Computed values

orthorhombic Y11Pd4Zn9 (space group Cmmm) by r²SCAN -> unscreened plasma frequency 2.84 eV, rms electron group velocity at EF 3.14 ×10⁵ m/s, electrical resistivity times electron MFP 21.1 ×10⁻¹⁶ Ω m², smallest principal plasma frequency 2.12 eV, Drude plasma energy (maximum over directions) 3.66 eV, ρλ along the most favorable axis 14.3 ×10⁻¹⁶ Ω m²